DFT results

r2SCAN+U gives Mn$_2$ScSbO$_6$ [P1] a unit cell volume (20 atoms) of 244.2 Å³.
optB86b-vdW predicts that HfTeSe [P3m1] has a unit cell volume of 82.23 Å³ and a number of formula units Z of 1.
DFT (LDA) predicts that chalcopyrite LiGaTe2 [I-42d] has a unit cell volume of 450.4 Å³ and a number of formula units Z of 4.
r2SCAN+rVV10 predicts that Cu3PS4 [Pmn21] has a unit cell volume of 270.9 Å³ and a number of formula units Z of 2.
DFT-r2SCAN predicts that BaCa$_3$Rh$_8$In$_4$ [R$\bar{3}$m] has a unit cell volume (hexagonal axes) of 1133 Å³ and a number of formula units Z of 3.
vdW-DF3-opt1 predicts that HfPtSi [Pnma] has a unit cell volume of 190.9 Å³ and a number of formula units Z of 4.
AM05 predicts that GaH$_2$F [P4/mmm] has a unit cell volume (4 atoms) of 46.18 Å³ and a volume per atom of 11.54 Å³.
DFT-PBE predicts that Pb$_2$ZrTiO$_6$ [P4/mmm] has a unit cell volume (10 atoms) of 136.5 Å³ and a volume per atom of 13.65 Å³.
DFT-PBEsol predicts that rock-salt LuBi [Fm$\bar{3}$m] has a unit cell volume (Z = 4) of 230.8 Å³.
DFT-r2SCAN predicts that RuCuP [F$\bar{4}$3m] has a unit cell volume of 160.9 Å³ and a number of atoms in the cell of 12.
SCAN gives MgScS2 [R-3m] a unit cell volume (hexagonal axes, Z = 3) of 211.2 Å³ and a volume per atom of 17.60 Å³.
DFT-HSE06 predicts that CsI$_2$ [C2/m] has a unit cell volume (12 atoms) of 711.9 Å³.
r2SCAN+rVV10 predicts that InHF$_2$ [Pnma] has a unit cell volume of 229.9 Å³, a number of formula units Z of 4 and a volume per atom of 14.37 Å³.
DFT-HSE06 gives Ir$_2$P$_2$TeS [P2$_1$] a unit cell volume of 200.6 Å³, a number of atoms in the cell of 12 and a volume per atom of 16.72 Å³.
r2SCAN+D4 gives Ba2SrO3 [Immm] a unit cell volume of 237.3 Å³, a number of atoms in the cell of 12 and a volume per atom of 19.78 Å³.
DFT-PBEsol predicts that BaCu$_2$Si [Pmmn] has a unit cell volume (Z = 2) of 164.8 Å³.
DFT-r2SCAN predicts that Ni$_2$Ge [P$\bar{6}$2m] has a unit cell volume (Z = 3) of 105.2 Å³.
DFT (LDA) predicts that PbZrO$_3$ [P4mm] has a unit cell volume of 70.65 Å³, a number of atoms in the cell of 5 and a volume per atom of 14.13 Å³.
DFT-PBEsol gives TiTa$_2$Nb$_3$Ge$_3$ [R3] a unit cell volume (hexagonal axes, Z = 3) of 474.7 Å³ and a volume per atom of 17.58 Å³.
DFT-PBEsol gives ReGe$_2$ [C2/m] a unit cell volume (Z = 4) of 190.1 Å³.
DFT-PBEsol gives MnPt [Pmma] (remark: not the ground state) a unit cell volume of 58.01 Å³, a number of formula units Z of 2 and a volume per atom of 14.50 Å³.
DFT-PBE gives Ta$_6$CN$_2$ [P$\bar{3}$1c] a unit cell volume (18 atoms) of 244.4 Å³.
PBE+U predicts that Sr$_4$Fe$_3$F$_{14}$ [P$\bar{6}$2m] has a unit cell volume of 304.3 Å³ and a number of formula units Z of 1.
BEEF-vdW gives AgIn$_3$As$_2$S$_2$ [P$\bar{4}$m2] a unit cell volume (Z = 1) of 224.6 Å³.